Compound & Symmetry & Case & Functional & Result \\
\hline
rhombohedral Ag$_2$CsF$_6$Rh & #148 & ε_[11$\bar{2}$0] = +1.6%, uniaxial & DFT (PBEsol) & lowest zone-centre optic mode frequency (negative when imaginary) 40.67 cm-1; average electronic part of the relative permittivity 3.294; polarization-averaged long-wavelength refractive index 1.815 \\
(010)-oriented orthorhombic La$_5$P$_4$Se surface & #71 & outermost layer La$_5$P$_4$Se, subsurface La$_5$P$_4$Se & r2SCAN+rVV10 & mean in-plane tensile surface stress 1.1 N/m \\
orthorhombic SbTe & #44 & - & r2SCAN+rVV10 & exfoliation energy 21.5 meV/Å^2; E$_{exf}$ per atom 96 meV per atom; monolayer work function 4.84 eV; out-of-plane distance between a layer's outermost nuclei 4.21 angstrom; bulk interlayer spacing 7.52 angstrom \\
monoclinic MgSe$_2$Zn & #8 & vacant Se site, Wyckoff 2a (0.93, 0, 0.32), at the chemical potential limit that most favors the defect & r2SCAN+rVV10 with HSE06 band edges & formation energy ΔE$_f$ with the Fermi level at the center of the bandgap 2.22 eV \\